Computed values

1. AlGeP [P3m1], As incorporated on the P sublattice (As_{P}), Wyckoff 1c, x = 2/3, y = 1/3, z = 0.41, under growth conditions that most favour this defect: r2SCAN with HSE06 band edges formation energy with Fermi level in mid gap 0.15 eV
2. Cs2Te2 [Pbam], Te monovacancy (V_{Te}), optimal growth conditions for forming the defect: r2SCAN+rVV10 with HSE06 band edges formation energy with Fermi level in mid gap 0.63 eV
3. Si, substitutional Fe dopant (Fe_{Si}), optimal growth conditions for forming the defect: r2SCAN with HSE06 band edges (remark: further charges may be stable) formation energy with Fermi level in mid gap 3.38 eV
4. β-NaBH4 [P42/nmc], Sr incorporated on the Na sublattice (Sr_{Na}), in equilibrium with the competing phases the host would decompose into: r2SCAN with HSE06 band edges formation energy with Fermi level in mid gap 0.27 eV
5. MgBeSn2P4 [I-4], Sn on Mg's site, in the growth that favours it most: r2SCAN with HSE06 band edges (remark: further charges may be stable) formation energy with Fermi level in mid gap 0.59 eV
6. BaMgTe2O7 [Ama2], Te monovacancy (V_{Te}), 4b lattice site, (x, y, z) = (0.25, 0.43, 0.26), growth limit where this defect forms most easily: r2SCAN with HSE06 band edges (remark: further charges may be stable) formation energy with Fermi level in mid gap 4.91 eV
7. ordered MgSiAs1.5P0.5 [C2], Si monovacancy (V_{Si}), optimal growth conditions for forming the defect: r2SCAN with HSE06 band edges (remark: further charges may be stable) formation energy with Fermi level in mid gap 2.36 eV
8. K3Au3Sb2 [R-3m], K monovacancy (V_{K}), growth environment most conducive to this defect, lattice site 6c (0, 0, 0.42): r2SCAN+rVV10 with HSE06 band edges formation energy with Fermi level in mid gap 0.58 eV
9. C8H8Cu2N8 [P21/c], Si incorporated on the N sublattice (Si_{N}), position 4e, fractional coordinates 0.32, 0.04, 0.6, with the crystal's decomposition phases as atomic reservoirs: r2SCAN+rVV10 with HSE06 band edges formation energy with Fermi level in mid gap 4.39 eV
10. LaAs2 [P21/c], H interstitial defect (H_{i}), optimal growth conditions for forming the defect: r2SCAN+rVV10 with HSE06 band edges (remark: further charges may be stable) formation energy with Fermi level in mid gap 1.30 eV
11. MgSn2O5 [Cmcm], F incorporated on the O sublattice (F_{O}), Wyckoff position 8f (0, 0.05, 0.12), at the chemical potential limit most favorable to the defect: r2SCAN with HSE06 band edges formation energy with Fermi level in mid gap -0.65 eV
12. NASICON-type NaSn2(PO4)3 [R-3c], O monovacancy (V_{O}), Wyckoff position 36f (0.02, 0.19, 0.91), at the chemical potential limit most favorable to the defect: r2SCAN with HSE06 band edges (remark: further charges may be stable) formation energy with Fermi level in mid gap 1.59 eV